DFT results

Formula; Theory; Remark; Threshold voltage shift [V]; Increase in stack thickness [angstrom]; Excess energy per cation over the crystalline oxide [eV]
a-SiO₂/largely crystalline HfO₂ with a dipole layer of mixed oxide, 50% Bi plus 50% La; r2SCAN meta-GGA; a learned potential made the glass; -0.727; 3.036; -0.474
a-SiO₂/largely crystalline HfO₂ with a dipole layer of mixed oxide, 50% W plus 50% Zr; r2SCAN meta-GGA; a learned potential made the glass; -0.053; 3.527; 0.253